DFT results

WTi2SiC4 (Pm, No. 6), neutral missing tungsten atom (site 2 of 2), simulation box of 32 atoms
functional: r²SCAN
density of states within about 0.4 eV of the Fermi level: 0.270 states/eV per atom

Ti2WRu (P4/mmm, No. 123), neutral ruthenium on the tungsten site, simulation box of 32 atoms
functional: GGA-PBEsol
density of states within about 0.4 eV of the Fermi level: 0.742 states/eV per atom

PtSTe (Pm, No. 6), selenium at the sulfur position (site 3 of 4), 1 out of 16
functional: optB88-vdW
density of states within about 0.4 eV of the Fermi level: 0.353 states/eV per atom

Hf3Pt5 (Pbam, No. 55)
functional: r²SCAN
remark: doubtful: the average over energy may be far from the value at the Fermi level itself, and can even change the other way
density of states within about 0.4 eV of the Fermi level: 0.445 states/eV per atom

YHf2Zn6 (P6/mmm)
functional: LDA
remark: doubtful: the average over energy may be far from the value at the Fermi level itself, and can even change the other way
density of states within about 0.4 eV of the Fermi level: 0.641 states/eV per atom

UPdGa (P-62m, No. 189), zinc at the palladium position (next to 6 Ga and 3 U), dopant: Zn, 16.7%
functional: r²SCAN
density of states within about 0.4 eV of the Fermi level: 0.941 states/eV per atom
spin polarisation near the Fermi level: 55.99 %
net spin moment of the cell: 15.99 μB
largest spin moment on one atom: 2.386 μB

NbWS4 (R3m, No. 160)
functional: GFN1-xTB (tight binding)
density of states within about 0.4 eV of the Fermi level: 0.501 states/eV per atom

Pt2B (P63/mmc), Co substituting for Pt, 1 in 16
functional: rVV10
density of states within about 0.4 eV of the Fermi level: 0.569 states/eV per atom
spin polarisation near the Fermi level: -11.32 %
largest spin moment on one atom: 1.321 μB

MgCuSn (F-43m)
functional: LDA
density of states within about 0.4 eV of the Fermi level: 0.347 states/eV per atom

Ti3VS3Se5 (P3m1), +3% uniaxial strain along [1-100]
functional: LDA
density of states within about 0.4 eV of the Fermi level: 0.570 states/eV per atom
spin polarisation near the Fermi level: -6.85 %
largest spin moment on one atom: 0.557 μB

Hf6NO (P-3, No. 147)
functional: AM05
density of states within about 0.4 eV of the Fermi level: 0.553 states/eV per atom

IrCoNi2Al4 (Pmm2, No. 25)
functional: rMS-RPBEl
density of states within about 0.4 eV of the Fermi level: 0.458 states/eV per atom